First-principles data

monoclinic Cl6 In1 Nb1 in C2/m, #12; r2SCAN+rVV10; m*h (2° off [101]) 0.39 mₑ; m*h (12° off [10−1]) 3.9 mₑ; hole effective mass along [010] 6.1 mₑ
orthorhombic In3 Y2 Zn2 in Cmcm, #63; r²SCAN; real part ε1 of the complex permittivity for 633 nm light 3.1; ε2 at 633 nm 29
tetragonal Ni2 P2 Tb1 in I4/mmm, #139; r²SCAN; per-atom electron population of the occupied Tb(5d) states 2.4; occupied Tb 5d band center relative to the Fermi level -3.82 eV; per-atom electron population of the occupied Ni(3d) states 8.9; occupied Ni 3d band center relative to the Fermi level -2.52 eV; per-atom electron population of the occupied P(3p) states 3.7; occupied P 3p band center relative to the Fermi level -5.32 eV
L10 MnPd in P4/mmm, #123; r²SCAN; elastic compliance sum S11 + S12 at 0 K 6.61 1/TPa; 0 K compliance matrix element S13 -3.70 1/TPa; 0 K compliance matrix element S33 8.85 1/TPa
YCr0.5Ti0.5O3 in Pnma, #62, randomly substituted solid solution; r2SCAN+U; mean magnitude of ms(Cr) inside atomic spheres 2.38 Bohr magnetons; mean magnitude of ms(Ti) inside atomic spheres 0.64 Bohr magnetons
monoclinic Hf2 S8 Sn1 V1 in P2/m, #10, 2D sheet, 2-layer stack; r2SCAN+D3(BJ); cleaving energy 0.34 J/m2
tetragonal Ga1 Nb2 Sb3 in P-4m2, #115; PET-OMAD-S (machine-learned potential) (remark: without LO-TO splitting); highest-frequency Γ mode without LO–TO splitting 237 cm-1
orthorhombic Al1 N1 O1 Zn1 in Pmc21, #26, holes; HSE06 + SOC; maximum PF/τ at 300 K 17 ×10¹⁰ W/(m K² s); maximum PF/τ at 600 K 38 ×10¹⁰ W/(m K² s); maximum PF/τ at 900 K 65 ×10¹⁰ W/(m K² s)
rhombohedral Ba1 F6 Ir1 in R-3, #148; r2SCAN and HSE06; frequency of the highest polar LO mode 615 cm-1
rhombohedral Dy1 Rb1 S2 in R-3m, #166, Ba-for-Rb substitution (BaRb), growth conditions giving the lowest defect formation energy; r2SCAN+rVV10 with HSE06 band edges; defect formation energy at mid-gap -0.86 eV
PdPtF6 in R-3, at 600 K; r²SCAN; lattice contribution to the thermal conductivity 4.2 W m⁻¹ K⁻¹; κL (isotopically pure) 4.2 W m⁻¹ K⁻¹; κ_lat (grain size 100 nm) 3.5 W m⁻¹ K⁻¹; lattice thermal diffusivity αL 1.4 mm²/s; isochoric heat capacity per unit volume 3.00 MJ/(m³ K); heat-capacity-weighted mean anharmonic linewidth relative to frequency (%) 6.9
cubic Al12 Mo1 in Im-3, #204, Nb-for-Mo substitution (NbMo), substituted fraction x = 1/4; r2SCAN+SOC (remark: doubtful); electronic density of states near the Fermi level (within about 0.4 eV) 0.343 states/eV per atom
InCrO3 in R-3, (0001) surface, 9.4 Å film; r²SCAN; maximum spin magnetic moment on a single atom 2.579 Bohr magnetons
tetragonal Fe2 La1 P2 in I4/mmm, #139; r²SCAN; Vzz(La) -2.88 ×10²¹ V/m²; La quadrupolar asymmetry parameter ηQ 0.12; La quadrupolar coupling magnitude 14.3 MHz; La NQR frequency ν_NQR (highest line) 3.07 MHz; Vzz(Fe) 1.45 ×10²¹ V/m²; Fe quadrupolar asymmetry parameter ηQ 0.40
cubic Cl3 Cs1 Ga1 in Fm-3m, #225; LDA; CBM effective mass 0.29 mₑ
monoclinic Cu1 Ga1 Se1 Te1 in Cc, #9; TASK; CBM effective mass 0.11 mₑ
orthorhombic K2 Se2 Te1 in Cmc21, #36; r2SCAN+rVV10; formation energy from the elements -0.98 eV per atom
TlBeMnS3 in Cmcm; r²SCAN; Vzz(Mn) -1.11 ×10²¹ V/m²; Mn quadrupolar asymmetry parameter ηQ 0.62; Mn quadrupolar coupling magnitude 8.83 MHz; Mn NQR frequency ν_NQR (highest line) 2.49 MHz
monoclinic Ca1 Mn1 O6 Si2 in C2/c, #15; r2SCAN+U; shear modulus of elasticity 57 GPa; modulus of elasticity 146 GPa
rhombohedral ordered HgSe0.4Te0.6 in R3m, #160; MACE-MPA-0+D3(BJ) (machine-learned potential); elastic tensor component C44 10.69 GPa; νH 0.361; polycrystalline longitudinal elastic wave velocity vl 2.702 km s⁻¹; isotropic aggregate VS 1.259 km s⁻¹; Debye characteristic temperature from elastic data 131.5 K
trigonal Au4 Ga2 Mg2 Sr3 in P-3m1, #164; r²SCAN; average volume per atom 25.6 Å³ per atom
beta-Ba3Ge4 in P42/mnm; r²SCAN; dNN(Ge–Ge) 2.56 Å; minimum Ba–Ge interatomic distance 3.27 Å
amorphous Zn50In40Sn10 oxide; r2SCAN+rVV10 (remark: a learned potential made the glass); average In Born effective charge Z* 3.22 e; average O Born effective charge Z* -2.11 e; average Sn Born effective charge Z* 3.93 e; average Zn Born effective charge Z* 2.12 e
orthorhombic Al1 La4 Sn8 in Pmm2, #25; r²SCAN; elastic constant C11 102 GPa; elastic constant C12 42.5 GPa; elastic constant C13 36.3 GPa; elastic constant C22 91.6 GPa; elastic constant C23 38.1 GPa; elastic constant C33 74.3 GPa